Computed values

Crystal  Symmetry  Functional  Remark  Result  measured
orthorhombic CuAsTe  Pnma, #62  DFT-r2SCAN  -  mass density 5.96 g/cm3; E_coh 3.08 eV per atom; N(EF) 0.179 per eV per atom  -
monoclinic La2Fe2Si2N  C2/m, #12  DFT-r2SCAN  -  mass density 6.00 g/cm3; energy above the lowest-energy combination of other phases 73 meV/atom; E_coh 5.23 eV per atom; N(EF) 0.38 per eV per atom  -
Li2AlBSe4  I-4  DFT-PBEsol  -  mass density 3.763 g/cm3; mean nearest-neighbor separation 2.229 Å; length of lattice vector a 5.773 Å; lattice parameter c 9.733 Å; average distance from the Li site to its 4 nearest neighbors 2.547 Å  -
monoclinic Ca4Pd4ZnHg  C2/m, #12  DFT-r2SCAN  -  mass density 6.469 g/cm3; mean nearest-neighbor separation 2.758 Å; length of lattice vector a 7.247 Å; length of lattice vector b 8.627 Å; lattice parameter c 7.246 Å; angle β between the conventional lattice vectors a and c 105.1 degrees  -
amorphous La58Zr42 oxide  -  r²SCAN+rVV10  a learned potential made the glass  ρ 5.915 g/cm3; Young modulus 97.858 GPa; ⟨CN_cation⟩ 6.502; average distance between bonded atoms 2.332 Å; energy of formation from the elements -3.717 eV per atom  -
CaRhP  I41md  DFT-r2SCAN  -  mass density 5.055 g/cm3; mean nearest-neighbor separation 2.518 Å; length of lattice vector a 4.146 Å; lattice parameter c 13.30 Å; average distance from the Rh site to its 3 nearest neighbors 2.307 Å  -
Ba11As4Se5  Cc  DFT-r2SCAN  -  mass density 5.04 g/cm3; E_coh 4.15 eV per atom  -
rhombohedral Sc2AuN  R-3m, #166  DFT-r2SCAN  -  mass density 7.91 g/cm3; energy above the lowest-energy combination of other phases 187 meV/atom; E_coh 5.38 eV per atom; N(EF) 0.56 per eV per atom  -
glassy In–Hf–O (29.4 at.% In, 8.8 at.% Hf and 61.8 at.% O)  -  r²SCAN+rVV10  a learned potential made the glass  ρ 7.490 g/cm3; Young modulus 121.079 GPa; ⟨CN_cation⟩ 5.825; average distance between bonded atoms 2.147 Å; energy of formation from the elements -2.276 eV per atom  -
glassy Ta–Ga–Bi–O (17.2 at.% Ta, 8.6 at.% Ga, 7.3 at.% Bi and 66.9 at.% O)  -  r²SCAN+rVV10  a learned potential made the glass  ρ 7.34 g/cm3  -
RbKTa2O6  Fm-3m  DFT-PBEsol  -  mass density 7.52 g/cm3  -
tetragonal BaAgTeF  P4/nmm, #129  r²SCAN+rVV10  -  mass density 6.65 g/cm3; energy above the lowest-energy combination of other phases -57 meV/atom; E_coh 4.41 eV per atom  -
glassy Ga–In–O (36.4 at.% Ga, 3.6 at.% In and 60 at.% O)  -  r²SCAN+rVV10  a learned potential made the glass  ρ 5.471 g/cm3; Young modulus 124.507 GPa; ⟨CN_cation⟩ 4.742; average distance between bonded atoms 1.925 Å; energy of formation from the elements -1.982 eV per atom  -
hexagonal CaCu2Au3  P6/mmm, #191  DFT-PBEsol  -  mass density 11.66 g/cm3; N(EF) 0.39 per eV per atom  -
tetragonal In2CS  I-42d, #122  DFT-r2SCAN  -  mass density 5.473 g/cm3; mean nearest-neighbor separation 2.289 Å; length of lattice vector a 5.563 Å; lattice parameter c 10.73 Å; average distance from the In site to its 2 nearest neighbors 2.177 Å  -
ScNi3B2  Imma  DFT-r2SCAN  -  mass density 6.62 g/cm3; energy above the lowest-energy combination of other phases -1 meV/atom; E_coh 5.60 eV per atom; N(EF) 0.55 per eV per atom  -
monoclinic K2TlIn9Ga6O24  C2/m, #12  DFT-r2SCAN  -  mass density 6.73 g/cm3; E_coh 4.49 eV per atom  -
zincblende calcium sulfide  -  DFT-r2SCAN  -  mass density 1.93 g/cm3; energy above the lowest-energy combination of other phases 320 meV/atom; E_coh 4.66 eV per atom  CaS (oldhamite, Fm-3m): density 2.602 g/cm³ (at STP); CaS (rock-salt, Fm-3m): cohesive energy 4.85 eV per atom
CaHg2F6  P-62m  r²SCAN+rVV10  -  mass density 8.30 g/cm3; E_coh 3.55 eV per atom  -
orthorhombic Ba4Fe4O11  Amm2, #38  DFT-r2SCAN  -  mass density 6.27 g/cm3; energy above the lowest-energy combination of other phases 21 meV/atom; E_coh 5.33 eV per atom  -
TlAgF2  Pnma  DFT-r2SCAN  -  mass density 8.55 g/cm3; energy above the lowest-energy combination of other phases 44 meV/atom; E_coh 3.17 eV per atom  -
Pd7Si  Fm-3m  DFT-PBEsol  -  mass density 11.23 g/cm3; mean nearest-neighbor separation 2.724 Å; length of lattice vector a 7.705 Å; average distance from the Pd site to its 12 nearest neighbors 2.724 Å  -
orthorhombic Cs4Zn3F10  Cmce, #64  DFT-r2SCAN  -  mass density 4.91 g/cm3; energy above the lowest-energy combination of other phases -4 meV/atom; E_coh 3.76 eV per atom  -
triclinic GeV16S24  P-1, #2  DFT-r2SCAN  -  mass density 3.81 g/cm3; energy above the lowest-energy combination of other phases 29 meV/atom; E_coh 4.84 eV per atom  -